Simulation summary

| compound | symmetry | case | method | Seebeck coefficient at 900 K and a carrier concentration of 1e+18 cm⁻³ [uV/K] | Seebeck coefficient at 900 K and a carrier concentration of 1e+19 cm⁻³ [uV/K] | Seebeck coefficient at 900 K and a carrier concentration of 1e+20 cm⁻³ [uV/K] | Seebeck coefficient at 900 K and a carrier concentration of 1e+21 cm⁻³ [uV/K] |
|---|---|---|---|---|---|---|---|
| orthorhombic NbO2F | Ima2 | p-type transport | r²SCAN+SOC | 843 | 644 | 446 | 249 |
| monoclinic Y2Te4O11 | C2/c | conduction-band electrons | r²SCAN+SOC | -784 | -585 | -387 | -190 |